Ba<sub>6</sub>Te<sub>3</sub>SeS<sub>2</sub> (space group C2/m), fluorine-on-tellurium substitution, at (0, 0.34, 0), Wyckoff 4g, synthesis conditions most conducive to this defect by r2SCAN+rVV10 with HSE06 band edges → E<sub>form</sub> (E<sub>F</sub> at midgap) 0.01 eV
AuAsOS (space group P2<sub>1</sub>), sulfur on the arsenic site, 2a site, fractional coordinates 0.03, 0.75, 0.59, growth limit where the defect forms most readily by r2SCAN with HSE06 band edges → E<sub>form</sub> (E<sub>F</sub> at midgap) 1.91 eV
CuPt-ordered GaAs<sub>0.5</sub>P<sub>0.5</sub> (space group R3m), missing phosphorus atom, under the most favorable growth conditions for the defect by r2SCAN with HSE06 band edges (remark: further charges may be stable) → E<sub>form</sub> (E<sub>F</sub> at midgap) 2.34 eV
AgCuCdSiSe<sub>4</sub> (space group I-4), magnesium-on-copper substitution, under the most favorable growth conditions for the defect by r2SCAN with HSE06 band edges → E<sub>form</sub> (E<sub>F</sub> at midgap) 0.47 eV
BaSn<sub>2</sub>O<sub>3</sub> (space group C2/c), neodymium-on-tin substitution, under the most favorable growth conditions for the defect by r2SCAN with HSE06 band edges (remark: further charges may be stable) → E<sub>form</sub> (E<sub>F</sub> at midgap) 1.40 eV
kesterite Ag<sub>2</sub>ZnSnTe<sub>4</sub>, silver on the zinc site, under the most favorable growth conditions for the defect by r2SCAN+rVV10 with HSE06 band edges → E<sub>form</sub> (E<sub>F</sub> at midgap) 0.21 eV
AgMg<sub>2</sub>AlSe<sub>4</sub> (space group I-42m), missing selenium atom, under the most favorable growth conditions for the defect by r2SCAN+rVV10 with HSE06 band edges → E<sub>form</sub> (E<sub>F</sub> at midgap) 2.81 eV
K<sub>2</sub>HfH<sub>6</sub> (space group P-62m), cobalt-on-hafnium substitution, at the chemical potentials of the host's decomposition phases by r2SCAN with HSE06 band edges (remark: further charges may be stable) → E<sub>form</sub> (E<sub>F</sub> at midgap) 3.62 eV
monoclinic copper germanium sulphide (space group Cc), missing sulfur atom, 4a site, fractional coordinates 0.38, 0.42, 0.12, growth limit where the defect forms most readily by r2SCAN with HSE06 band edges (remark: further charges may be stable) → E<sub>form</sub> (E<sub>F</sub> at midgap) 1.20 eV
NaZnPO4 (space group P21/c), interstitial Na, in the growth that favours it most by r2SCAN with HSE06 band edges (remark: further charges may be stable) → E<sub>form</sub> (E<sub>F</sub> at midgap) -0.56 eV
Ag<sub>2</sub>CdSnSe<sub>2</sub>S<sub>2</sub> (space group Fmm2), fluorine-on-selenium substitution, under the most favorable growth conditions for the defect by r2SCAN+rVV10 with HSE06 band edges (remark: further charges may be stable) → E<sub>form</sub> (E<sub>F</sub> at midgap) 1.08 eV
Ba<sub>2</sub>Bi<sub>2</sub>O<sub>5</sub> (space group P2<sub>1</sub>/c), native bismuth interstitial, under the most favorable growth conditions for the defect by r2SCAN with HSE06 band edges (remark: further charges may be stable) → E<sub>form</sub> (E<sub>F</sub> at midgap) 3.26 eV